Simulation summary

aluminum telluride (#14)
functional: r2SCAN+D4
volume of the conventional unit cell: 674.2 Å³
number of formula units Z: 4

Ti4WRu (#123)
functional: r2SCAN meta-GGA
volume of the conventional unit cell (Z = 1): 95.05 Å³
volume per atom: 15.84 Å³

V2NbMoC3 (#160)
functional: DFT (PBEsol)
volume of the conventional unit cell (hexagonal axes): 222.8 Å³
number of atoms in the cell: 21
volume per atom: 10.61 Å³

cubic aluminum phosphide
functional: DFT (PBE)
volume of the conventional unit cell (Z = 4): 167.0 Å³

NbNi8 (#139)
functional: r2SCAN+rVV10
volume of the conventional unit cell: 199.1 Å³
number of formula units Z: 2

Cs6Te2SeS (#143)
functional: r2SCAN+SOC
volume of the conventional unit cell: 478.2 Å³
number of formula units Z: 1

PbSnSTe (#123)
functional: revTPSS
volume of the conventional unit cell: 118.5 Å³
number of formula units Z: 1

ordered In0.75Ga0.25Se (#8)
functional: PET-OMAD-S+D3(BJ) (machine-learned potential)
volume of the conventional unit cell (16 atoms): 419.3 Å³
volume per atom: 26.20 Å³

CsCuMgS2 (#119)
functional: r2SCAN meta-GGA
volume of the conventional unit cell (10 atoms): 237.1 Å³
volume per atom: 23.71 Å³

L12 trinickel aluminide
functional: r2SCAN+D4
volume of the conventional unit cell: 43.44 Å³
number of formula units Z: 1

bismuth manganite (#99)
functional: DFT (PBEsol)
volume of the conventional unit cell: 59.69 Å³
number of formula units Z: 1
volume per atom: 11.94 Å³

Ga2AlAs2P (#8)
functional: DFT (PBEsol)
volume of the conventional unit cell: 524.2 Å³
number of formula units Z: 4
volume per atom: 21.84 Å³

RhPt2Sn2 (P-3m1)
functional: DFT (PBEsol)
volume of the conventional unit cell (5 atoms): 94.20 Å³

GaAlNP (P3m1)
functional: r2SCAN meta-GGA
volume of the conventional unit cell: 121.6 Å³
number of atoms in the cell: 8
volume per atom: 15.20 Å³

ε-tantalum nitride (#189)
functional: DFT (PBE)
volume of the conventional unit cell (6 atoms): 69.29 Å³

In (Fm-3m)
functional: MACE-MPA-0 (machine-learned potential)
volume of the conventional unit cell: 108.8 Å³
number of atoms in the cell: 4

WMoO6 (#6)
functional: rev-vdW-DF2
volume of the conventional unit cell: 101.8 Å³
number of formula units Z: 1

CaGeIn4O8 (#160)
functional: SevenNet-0 (machine-learned potential)
volume of the conventional unit cell (hexagonal axes): 611.7 Å³
number of atoms in the cell: 42

Ta2Ag (#69)
functional: SG4
volume of the conventional unit cell: 207.7 Å³
number of atoms in the cell: 12

rock-salt ZrN (Fm-3m)
functional: rev-vdW-DF2
volume of the conventional unit cell: 97.06 Å³
number of atoms in the cell: 8

Li2Cu2TiS4 (I-42m)
functional: r2SCAN meta-GGA
volume of the conventional unit cell: 340.9 Å³
number of formula units Z: 2

GaAlTe2 (R3m)
functional: r2SCAN+D4
volume of the conventional unit cell (hexagonal axes): 372.4 Å³
number of formula units Z: 3
volume per atom: 31.03 Å³

InCu5Ga2 (#139)
functional: DFT (PBEsol)
volume of the conventional unit cell (16 atoms): 214.5 Å³
volume per atom: 13.41 Å³

CaAlBO4 (#82)
functional: r2SCAN meta-GGA
volume of the conventional unit cell: 163.1 Å³
number of atoms in the cell: 14
volume per atom: 11.65 Å³